Simulation summary

KSi3O2N3 in R3 / r2SCAN meta-GGA / cell volume (hexagonal axes) 288.9 Å³ / number of atoms in the cell 27
B2 TiOs in Pm-3m / DFT-LDA / cell volume 28.22 Å³ / number of atoms in the cell 2